Simulation summary

Task: estimate the HSE06 result for rh-indium(III) oxide.
Answer: net magnetic moment 0.00 μB/formula unit

Task: estimate the r2SCAN result for RbLiCu2S3 in Ama2, orthorhombic.
Answer: net magnetic moment 0.00 μB/formula unit

Task: estimate the r2SCAN result for V2MoSe in P4/nmm, tetragonal (remark: the magnetic order is undecided).
Answer: net magnetic moment 0.43 μB/formula unit

Q: What does r2SCAN+rVV10 give for tetrataenite (NiFe)?
A: The net magnetic moment is 3.52 μB/formula unit.

Q: What does r2SCAN give for Ti2Mn3Si in P6_3/mmc, hexagonal?
A: The net magnetic moment is 1.18 μB/formula unit.

Task: estimate the LDA result for SbFe3O6 in R3, rhombohedral (remark: another spin order may be lower).
Answer: net magnetic moment 3.87 μB/formula unit

Q: What does r2SCAN+U give for CsBi2Fe2O7 in P312, trigonal?
A: The net magnetic moment is 9.04 μB/formula unit.

Task: estimate the r2SCAN+U result for NaFe11O16 in Cm, monoclinic.
Answer: net magnetic moment 13.00 μB/formula unit

Task: estimate the r2SCAN result for TaNb7Mn16Sn8 in Pmm2.
Answer: net magnetic moment 46.60 μB/formula unit

Q: What does r2SCAN give for Nd3Y3Mg23 in R3m (remark: 4f moments left out)?
A: The net magnetic moment is 0.00 μB/formula unit.

Task: estimate the r2SCAN+rVV10 result for Rb3Ta2NCl10 in I4/mmm.
Answer: net magnetic moment 0.00 μB/formula unit

Task: estimate the MS2 result for C40 VSi2 in P6422.
Answer: net magnetic moment 0.00 μB/formula unit